Computed values

We ran r²SCAN on YScPdCu (space group Amm2) and found that its quadrupole coupling size (Cu) is 19.9 MHz and its highest NQR line (Cu) is 10.4 MHz.
When ordered Rb₀.₅Na₀.₅AgSe (space group P3̄m1) is calculated with r2SCAN+rVV10, the quadrupole coupling size (Na) is 0.706 MHz, the highest NQR line (Na) is 0.353 MHz, the field gradient Vzz (Ag) is 13.5 ×10²¹ V/m², the field gradient's asymmetry (Ag) is 0.00, the field gradient Vzz (Se) is -14.6 ×10²¹ V/m² and the field gradient's asymmetry (Se) is 0.00.
We ran r²SCAN on CaNbF₇ (space group P2₁/m) and found that its quadrupole coupling size (Nb) is 26.0 MHz and its highest NQR line (Nb) is 4.33 MHz.
We ran r²SCAN on Sc₂Pd₅Ge (space group Pbam) and found that its quadrupole coupling size (Ge) is 25.7 MHz and its highest NQR line (Ge) is 3.95 MHz.
When Ca₂Ni₄InSn₃ (space group P4̄m2) is calculated with r²SCAN, the quadrupole coupling size (In) is 46.8 MHz and the highest NQR line (In) is 7.79 MHz.
When RbSbS₆ (space group P2₁/c) is calculated with r2SCAN+rVV10, the quadrupole coupling size (Sb) is 353 MHz and the highest NQR line (Sb) is 105 MHz.
When CaZn₁₀Al₂ (space group Fmmm) is calculated with r²SCAN, the quadrupole coupling size (Al) is 1.67 MHz and the highest NQR line (Al) is 0.462 MHz.
We ran r²SCAN on YScNi₂Ga₂ (space group P3̄m1) and found that its quadrupole coupling size (Ga) is 49.1 MHz and its highest NQR line (Ga) is 24.5 MHz.
When CsNaFe9(PO4)6F2 (space group P-1) is calculated with r2SCAN+U, the quadrupole coupling size (Na) is 2.25 MHz, the highest NQR line (Na) is 1.23 MHz, the field gradient Vzz (F) is -5.31 ×10²¹ V/m² and the field gradient's asymmetry (F) is 0.64.
We ran r2SCAN+U on RbMnF₄·H₂O (space group C2/c) and found that its quadrupole coupling size (O) is 8.18 MHz and its highest NQR line (O) is 2.25 MHz.
We ran r²SCAN on ZrPd₅Ga₂ (space group I4/mmm) and found that its quadrupole coupling size (Ga) is 13.9 MHz and its highest NQR line (Ga) is 6.94 MHz.
We ran r2SCAN+rVV10 on NaBaLaCl₆ (space group P3̄1c) and found that its quadrupole coupling size (Ba) is 6.39 MHz, its highest NQR line (Ba) is 3.20 MHz, its field gradient Vzz (La) is 2.10 ×10²¹ V/m², its field gradient's asymmetry (La) is 0.00, its quadrupole coupling size (La) is 10.4 MHz and its highest NQR line (La) is 2.24 MHz.
When MoSi2-type HfPd₂ is calculated with r²SCAN, the quadrupole coupling size (Pd) is 155 MHz and the highest NQR line (Pd) is 46.6 MHz.
When Mg₂ScNbN₄ (space group P2/m) is calculated with r²SCAN, the quadrupole coupling size (Nb) is 59.5 MHz and the highest NQR line (Nb) is 9.92 MHz.
When Mn₃TiO₈ (space group R3̄m) is calculated with r2SCAN+U+rVV10, the quadrupole coupling size (Ti) is 35.0 MHz and the highest NQR line (Ti) is 7.51 MHz.
We ran r²SCAN on SrZn₂InSn (space group I4mm) and found that its quadrupole coupling size (Zn) is 9.46 MHz, its highest NQR line (Zn) is 2.84 MHz, its field gradient Vzz (In) is 1.52 ×10²¹ V/m², its field gradient's asymmetry (In) is 0.00, its quadrupole coupling size (In) is 28.3 MHz and its highest NQR line (In) is 4.72 MHz.
We ran r2SCAN+rVV10 on RbInSnCl₆ (space group P312) and found that its quadrupole coupling size (In) is 2.70 MHz, its highest NQR line (In) is 0.450 MHz, its field gradient Vzz (Sn) is 2.45 ×10²¹ V/m², its field gradient's asymmetry (Sn) is 0.00, its field gradient Vzz (Cl) is 9.73 ×10²¹ V/m² and its field gradient's asymmetry (Cl) is 0.79.
When CaPt₄Ge₂ (space group P4₂/mnm) is calculated with r²SCAN, the quadrupole coupling size (Ge) is 27.7 MHz and the highest NQR line (Ge) is 4.60 MHz.
When C14H10ClNO2 (space group P-1) is calculated with r2SCAN+rVV10, the quadrupole coupling size (Cl) is 70.7 MHz and the highest NQR line (Cl) is 35.4 MHz.
When MnCuGa (space group P-62m) is calculated with r²SCAN, the quadrupole coupling size (Ga) is 25.1 MHz and the highest NQR line (Ga) is 12.6 MHz.
When Hf₂Mo₃Si (space group P6₃/mmc) is calculated with r²SCAN, the quadrupole coupling size (Mo) is 3.09 MHz, the highest NQR line (Mo) is 0.830 MHz, the field gradient Vzz (Si) is -3.51 ×10²¹ V/m² and the field gradient's asymmetry (Si) is 0.00.
We ran r²SCAN on CaPd₂InGa (space group P4/nmm) and found that its quadrupole coupling size (In) is 71.1 MHz, its highest NQR line (In) is 11.9 MHz, its field gradient Vzz (Ga) is -3.46 ×10²¹ V/m², its field gradient's asymmetry (Ga) is 0.00, its quadrupole coupling size (Ga) is 14.3 MHz and its highest NQR line (Ga) is 7.15 MHz.
When VCoP₂ (space group Pmc2₁) is calculated with r²SCAN, the quadrupole coupling size (Co) is 30.9 MHz and the highest NQR line (Co) is 6.62 MHz.
When KNbOCl₄ (space group C2) is calculated with r2SCAN+rVV10, the quadrupole coupling size (Nb) is 89.6 MHz, the highest NQR line (Nb) is 14.9 MHz, the field gradient Vzz (O) is -1.69 ×10²¹ V/m², the field gradient's asymmetry (O) is 0.39, the quadrupole coupling size (O) is 1.04 MHz and the highest NQR line (O) is 0.305 MHz.
When MnNi₅S (space group P4/mmm) is calculated with r²SCAN, the quadrupole coupling size (S) is 2.75 MHz and the highest NQR line (S) is 1.38 MHz.
We ran r²SCAN on HfZrAs2S2 (space group Imm2) and found that its quadrupole coupling size (Zr) is 12.1 MHz, its highest NQR line (Zr) is 3.33 MHz, its field gradient Vzz (As) is 19.8 ×10²¹ V/m², its field gradient's asymmetry (As) is 0.43, its quadrupole coupling size (As) is 149 MHz and its highest NQR line (As) is 76.5 MHz.
We ran r2SCAN+rVV10 on CsCuZrTeS₂ (space group Cmcm) and found that its quadrupole coupling size (Cu) is 7.90 MHz, its highest NQR line (Cu) is 3.95 MHz, its field gradient Vzz (Zr) is 4.96 ×10²¹ V/m², its field gradient's asymmetry (Zr) is 0.49, its quadrupole coupling size (Zr) is 21.1 MHz and its highest NQR line (Zr) is 6.07 MHz.
We ran r2SCAN+rVV10 on KInTe₂ (space group I4/mcm) and found that its quadrupole coupling size (In) is 46.1 MHz, its highest NQR line (In) is 7.68 MHz, its field gradient Vzz (Te) is -37.4 ×10²¹ V/m² and its field gradient's asymmetry (Te) is 0.38.
We ran r²SCAN on BiCoS2 (space group R-3m) and found that its quadrupole coupling size (Co) is 26.1 MHz, its highest NQR line (Co) is 5.60 MHz, its field gradient Vzz (S) is 2.90 ×10²¹ V/m², its field gradient's asymmetry (S) is 0.00, its quadrupole coupling size (S) is 4.87 MHz and its highest NQR line (S) is 2.43 MHz.
When Mg₂VBr₆ (space group C2/m) is calculated with r2SCAN+U+rVV10, the quadrupole coupling size (V) is 0.233 MHz and the highest NQR line (V) is 0.049 MHz.
When Sc₆SbAs₂S₃ (space group C2/m) is calculated with r²SCAN, the quadrupole coupling size (As) is 4.85 MHz and the highest NQR line (As) is 2.52 MHz.
We ran r²SCAN on La₂TiRh₄Ge₃ (space group P4̄m2) and found that its quadrupole coupling size (Ti) is 14.1 MHz and its highest NQR line (Ti) is 3.02 MHz.